Calculated properties

formula	space group	method	result
Ti3Si	P63/mmc	DFT-r2SCAN	unit cell volume (8 atoms) 123.5 Å³; volume per atom 15.44 Å³
post-perovskite IrNaO₃	-	DFT-PBEsol	unit cell volume (20 atoms) 224.0 Å³
AlTaPt₂	P6₃/mmc	DFT-PBE	unit cell volume (8 atoms) 132.1 Å³; volume per atom 16.51 Å³
Cu₂PdNiSr₄	Pmm2	DFT-r2SCAN	unit cell volume 218.6 Å³; number of formula units Z 1
Mg2HfSbO6	R3	DFT-r2SCAN	unit cell volume (hexagonal axes, 30 atoms) 344.6 Å³
Ni₂CoB₃	Cmcm	DFT-r2SCAN	unit cell volume (24 atoms) 187.9 Å³
Cs2SnBr3I3	Fmm2	PET-MAD-S 1.6+D3(BJ) (machine-learned potential)	unit cell volume (36 atoms) 1414 Å³
GaNiSe₂	Amm2	DFT-PBEsol	unit cell volume (Z = 8) 658.5 Å³